formula; symmetry; system; method; result
ReTc; P-6m2; -; r2SCAN meta-GGA; theoretical E_gap with SO coupling 0.00 eV
La6Sn2C; Fm-3m; -; r2SCAN meta-GGA; theoretical E_gap with SO coupling 0.00 eV
AgAlAu; Cmcm; -; r2SCAN meta-GGA; theoretical E_gap with SO coupling 0.00 eV
AgSbSn; F-43m; -; HSE06 hybrid DFT; theoretical E_gap with SO coupling 0.00 eV
Ir3Cu; R-3m; -; r2SCAN meta-GGA; theoretical E_gap with SO coupling 0.00 eV
CaIrNi; Imma; -; r2SCAN meta-GGA; theoretical E_gap with SO coupling 0.00 eV
Cu4HfSc2Si4; Immm; -; r2SCAN meta-GGA; theoretical E_gap with SO coupling 0.00 eV
Au3GaInSb; P21/m; -; HSE06 hybrid DFT; theoretical E_gap with SO coupling 0.00 eV
Ca2MgSn8; P4/mmm; -; r2SCAN meta-GGA; theoretical E_gap with SO coupling 0.00 eV
GaTeS (S fraction 0.364); P63/mmc; random mixed crystal; HSE06 hybrid DFT; "theoretical E_gap with SO coupling 1.46 eV; theoretical lowest direct bandgap 1.70 eV; theoretical band gap bowing parameter -0.43 eV"
AgBa24F23N8; P1; -; r²SCANh; "theoretical E_gap with SO coupling 1.87 eV; mass density 5.10 g/cm^3; energy relative to competing phases 64 meV/atom"
Ba4Br2IP; P2/m; -; HSE06 hybrid DFT; theoretical E_gap with SO coupling 0.00 eV
Ba14PtSr; Amm2; -; r2SCAN meta-GGA; theoretical E_gap with SO coupling 0.00 eV
Cr5MoO24Sc4; Cmm2; -; HSE06 hybrid DFT; theoretical E_gap with SO coupling 3.18 eV
Hf2Ni3AgAl2; P3m1; -; r2SCAN meta-GGA; theoretical E_gap with SO coupling 0.00 eV
NiPdAu; Cmcm; -; r2SCAN meta-GGA; theoretical E_gap with SO coupling 0.00 eV
Sr2Cu3ZnSn4; P-4m2; -; r2SCAN meta-GGA; theoretical E_gap with SO coupling 0.00 eV
Ir2SnTi2; P4/mbm; -; r2SCAN meta-GGA; theoretical E_gap with SO coupling 0.00 eV
Ba2PtSi; Amm2; -; r2SCAN meta-GGA; theoretical E_gap with SO coupling 0.00 eV
AuPdSnY; F-43m; -; r2SCAN meta-GGA; theoretical E_gap with SO coupling 0.00 eV
Ga2K3Sb2; Immm; -; r²SCAN+rVV10; theoretical E_gap with SO coupling 0.00 eV
I2SSc2; R-3m; -; HSE06 hybrid DFT; theoretical E_gap with SO coupling 0.00 eV
Ac3AmCu2O8; P4mm; -; r2SCAN meta-GGA; theoretical E_gap with SO coupling 0.00 eV
NaHg2Br; Cmcm; -; HSE06 hybrid DFT; theoretical E_gap with SO coupling 0.00 eV